Within r2SCAN+rVV10, TaTlOBr₂Cl₂ in No. 5 is found to have a thallium 6s occupation number per atom of 1.9, a band center ε_6s − E_VBM of occupied Tl states of -3.20 eV, a thallium 6p occupation number per atom of 0.6, a band center ε_6p − E_VBM of occupied Tl states of -2.50 eV, a tantalum 5d occupation number per atom of 2.6 and a band center ε_5d − E_VBM of occupied Ta states of -3.58 eV. Within r2SCAN meta-GGA, InRu₃Nb₂ in No. 123 is found to have a niobium 4d occupation number per atom of 4.0, a mean energy of the filled niobium 4d states measured from the Fermi level of -3.62 eV, a ruthenium 4d occupation number per atom of 7.3, a mean energy of the filled ruthenium 4d states measured from the Fermi level of -3.20 eV, an indium 5s occupation number per atom of 1.0 and a mean energy of the filled indium 5s states measured from the Fermi level of -7.18 eV. Li2Fe(CO3)(PO4) in P-1 was studied in r2SCAN+U, where its iron 3d occupation number per atom equals 5.6, its band center ε_3d − E_VBM of occupied Fe states equals -5.94 eV, its carbon 2p occupation number per atom equals 1.4, its band center ε_2p − E_VBM of occupied C states equals -5.93 eV, its phosphorus 3p occupation number per atom equals 1.0 and its band center ε_3p − E_VBM of occupied P states equals -5.63 eV. Within r2SCAN meta-GGA, La2GeTaN5 in Cmc21 is found to have a germanium 4p occupation number per atom of 1.2, a band center ε_4p − E_VBM of occupied Ge states of -3.98 eV, a tantalum 5d occupation number per atom of 2.6, a band center ε_5d − E_VBM of occupied Ta states of -3.18 eV, a nitrogen 2p occupation number per atom of 4.1 and a band center ε_2p − E_VBM of occupied N states of -2.23 eV. Cu₂Co₁₅La₂ in No. 166 was studied in r2SCAN meta-GGA, where its copper 3d occupation number per atom equals 9.7 and its mean energy of the filled copper 3d states measured from the Fermi level equals -3.33 eV. Within r2SCAN meta-GGA, Mo₆V₅Nb in No. 71 is found to have a niobium 4d occupation number per atom of 4.3, a mean energy of the filled niobium 4d states measured from the Fermi level of -2.31 eV, a vanadium 3d occupation number per atom of 3.9, a mean energy of the filled vanadium 3d states measured from the Fermi level of -1.59 eV, a molybdenum 4d occupation number per atom of 5.3 and a mean energy of the filled molybdenum 4d states measured from the Fermi level of -2.13 eV. Within r2SCAN+rVV10, SnBaNa₂S₄ in No. 121 is found to have a barium 5p occupation number per atom of 6.0, a band center ε_5p − E_VBM of occupied Ba states of -11.97 eV, a tin 5s occupation number per atom of 1.1, a band center ε_5s − E_VBM of occupied Sn states of -7.69 eV, a tin 5p occupation number per atom of 2.0 and a sulfur 3p occupation number per atom of 5.0. Ba2BiCu3O6 in P4/mmm was studied in r2SCAN+U, where its copper 3d occupation number per atom equals 9.4, its band center ε_3d − E_VBM of occupied Cu states equals -3.52 eV, its oxygen 2p occupation number per atom equals 5.2 and its band center ε_2p − E_VBM of occupied O states equals -2.72 eV. Within r2SCAN meta-GGA, La2Pd4Ga3Sb in P-4m2 is found to have a lanthanum 5d occupation number per atom of 2.0, a mean energy of the filled lanthanum 5d states measured from the Fermi level of -2.59 eV, a lanthanum 4f occupation number per atom of 0.2, a mean energy of the filled lanthanum 4f states measured from the Fermi level of -1.90 eV, a palladium 4d occupation number per atom of 9.3 and a mean energy of the filled palladium 4d states measured from the Fermi level of -3.50 eV. Within r2SCAN meta-GGA, PtW in No. 38 is found to have a tungsten 5d occupation number per atom of 4.9, a mean energy of the filled tungsten 5d states measured from the Fermi level of -2.92 eV, a platinum 5d occupation number per atom of 8.8 and a mean energy of the filled platinum 5d states measured from the Fermi level of -4.46 eV. C₁₂H₁₇N₃O₂ in No. 2 was studied in r2SCAN+rVV10, where its nitrogen 2p occupation number per atom equals 3.9 and its band center ε_2p − E_VBM of occupied N states equals -4.31 eV. SnAu₁₁Ca in No. 12 was studied in r2SCAN meta-GGA, where its gold 5d occupation number per atom equals 9.8, its mean energy of the filled gold 5d states measured from the Fermi level equals -4.46 eV, its tin 5s occupation number per atom equals 1.6, its mean energy of the filled tin 5s states measured from the Fermi level equals -8.21 eV, its tin 5p occupation number per atom equals 3.1 and its mean energy of the filled tin 5p states measured from the Fermi level equals -4.37 eV.